First-principles data

HSE gives Dy₂TeS₂ [Immm] (remark: 4f levels left out) a calculated min. direct gap of 2.97 eV and a calculated SOC-corrected band gap of 2.45 eV.

HSE predicts that RbPaTe3 [P63/mmc] has a calculated min. direct gap of 0.15 eV, a calculated SOC-corrected band gap of 0.27 eV and a calculated Eg^dir (with SOC) of 0.27 eV.

HSE predicts that CeHf₃O₈ [P1] has a calculated min. direct gap of 3.73 eV, a calculated SOC-corrected band gap of 3.54 eV and a calculated Eg^dir (with SOC) of 3.59 eV.

HSE gives CuPuF6 [P-1] a calculated min. direct gap of 3.49 eV.

HSE gives Rb₂CuRhCl₆ [Fm-3m] a calculated min. direct gap of 2.05 eV and a calculated SOC-corrected band gap of 1.46 eV.

HSE gives CsAgPuCl5 [C2/c] a calculated min. direct gap of 3.50 eV.

HSE gives NaAg2RhF8 [P-1] a calculated min. direct gap of 0.70 eV.

HSE gives K₃Ce₂ZrS₆ [C2/m] a calculated min. direct gap of 0.69 eV.

HSE gives C₁₂H₁₃ClN₂O₃ [P2₁] a calculated min. direct gap of 4.26 eV and a calculated SOC-corrected band gap of 4.26 eV.

HSE predicts that RbScPo₂ [R-3m] has a calculated min. direct gap of 1.89 eV, a calculated SOC-corrected band gap of 0.44 eV and a calculated Eg^dir (with SOC) of 0.98 eV.

HSE gives TlNbOI₄ [C2] a calculated min. direct gap of 1.26 eV, a calculated SOC-corrected band gap of 0.78 eV and a calculated Eg^dir (with SOC) of 1.08 eV.

HSE gives wurtsalt ZnZrN₂ a calculated min. direct gap of 3.96 eV, a crystal density of 6.26 g/cc and an E_hull (compound itself excluded from the hull) of -38 meV/atom.